First-principles data

1. Ag2SiS3 (Cc): r2SCAN meta-GGA volume per atom 21.2 A^3/atom
2. NdGa3(BO3)4 (R32), Dy on Nd's site, in the growth that favours it most: r2SCAN with HSE06 band edges (remark: further charges may be stable) midgap formation energy -0.02 eV
3. Sr4RhGa3 (Pmm2): r2SCAN meta-GGA maximum ρλ over the transport axes 46.5 ×10⁻¹⁶ Ω m²
4. La2Cu3GaSn4 (P-4m2): r2SCAN meta-GGA Im ε_inter at ħω = 0.5 eV 68, Im ε_inter at ħω = 0.75 eV 53, Im ε_inter at ħω = 1 eV 37, Im ε_inter at ħω = 1.25 eV 31, Im ε_inter at ħω = 1.5 eV 27, Im ε_inter at ħω = 2 eV 23
5. Bi4GeTe7 (P-3m1): r2SCAN+rVV10 net spin moment 0.00 μB per atom
6. Nb2RuMo (C2/m): PET-MAD-S 1.6 (machine-learned potential) (remark: without LO-TO splitting) ω_max(Γ) 232 cm-1
7. Y2Se3 (P-3m1): GGA-PBEsol volume per atom 25.8 A^3/atom
8. fergusonite YNbO4 (C2/c): r2SCAN, quasi-harmonic to first order direction-averaged linear expansion coefficient α_L(300 K) computed with the r2SCAN functional 9.5 10⁻⁶/K, average linear thermal expansion coefficient from 300 to 1000 K calculated with r2SCAN 10.7 10⁻⁶/K, r2SCAN Grüneisen parameter γ at room temperature 1.61, constant-volume thermal pressure coefficient at room temperature from the r2SCAN functional 4.09 MPa/K
9. Dy2CuB8O16 (P21/c): r2SCAN meta-GGA hole effective mass along b 4.6 m₀, c-axis hole mass m_h,c 13 m₀
10. YCo2Zn10 (Fmmm): r2SCAN meta-GGA net spin moment 0.23 μB per atom
11. YPSe2S2 (P-1): r2SCAN+rVV10 shifted to the HSE06 gap n_∞ 2.39, ε_∞ 5.72, refractive index at 589 nm 2.55, Δn (long-wavelength limit) 0.193, 589 nm birefringence 0.254, absorption threshold for vertical transitions at α = 1 μm⁻¹ 2.59 eV
12. Sc2PdAgGa4 (Amm2): r2SCAN meta-GGA N(E_F) 0.28 per eV per atom